Simulation summary

chalcopyrite copper thiogallate | PBE | unit cell volume (16 atoms): 306.7 Å³ | volume per atom: 19.17 Å³
Rb2I6BrCl in P-1 | r2SCAN+rVV10 | unit-cell volume: 426.1 Å³ | number of atoms in the cell: 10 | volume per atom: 42.61 Å³
ordered Ca2Zn0.5Cd0.5 in P4/nmm | PBEsol | cell volume V (12 atoms): 361.1 Å³ | volume per atom: 30.09 Å³
cinnabar-type cadmium(II) telluride | LDA | cell volume: 175.4 Å³ | number of formula units Z: 3
ilmenite-type cadmium metastannate | WC | cell volume V (hexagonal axes, 30 atoms): 396.8 Å³ | volume per atom: 13.23 Å³
IrMoTi2 in Fm-3m | r2SCAN+rVV10 | unit cell volume: 238.7 Å³ | number of atoms in the cell: 16
LiSbS2 in P-3m1 | PET-MAD-S 1.6+D3(BJ) (machine-learned potential) | volume of the unit cell (Z = 1): 80.20 Å³
wolframite-type scandium orthotantalate | r2SCAN | conventional cell volume: 139.7 Å³ | number of formula units Z: 2 | volume per atom: 11.64 Å³
In2O3 (diindium trioxide) in R-3 | r2SCAN | volume of the unit cell (hexagonal axes): 405.9 Å³ | number of atoms in the cell: 30 | volume per atom: 13.53 Å³
Zn2AgPt2Gd in Imm2 | PET-OMat-S (machine-learned potential) | volume of the unit cell: 210.9 Å³ | number of atoms in the cell: 12
NaBO2 (sodium metaborate) in R-3c | PBE+D3 | unit cell volume (hexagonal axes, 72 atoms): 781.2 Å³
GaCuPt2 in Fmmm | HSE06 | volume of the conventional unit cell: 223.4 Å³ | number of atoms in the cell: 16
C7H6N4Se in P-1 | rVV10 | volume of the unit cell (36 atoms): 390.4 Å³
In4SeS5 in Pmmn | r2SCAN+rVV10 | volume of the conventional unit cell: 486.2 Å³ | number of formula units Z: 2 | volume per atom: 24.31 Å³
V3WGa2C2 in P3m1 | PET-OMat-S (machine-learned potential) | cell volume V: 99.13 Å³ | number of formula units Z: 1 | volume per atom: 12.39 Å³
SnCoAg2 in P4/nmm | LDA | volume of the unit cell: 125.3 Å³ | number of formula units Z: 2